First-principles data

RbTbIn2I6 (R3) by r2SCAN+rVV10 => energy of formation -1.15 eV per atom
KNbO(SeO3)2 (Cmc21) by r2SCAN+rVV10 => energy of formation -1.75 eV per atom
Re4Fe2PdNi3 (P4mm) by DFT-LDA (remark: doubtful: it includes the strain energy of another functional's geometry) => energy of formation 0.15 eV per atom
Mg2HfZr2 (I4/mmm) by r²SCAN => energy of formation -0.02 eV per atom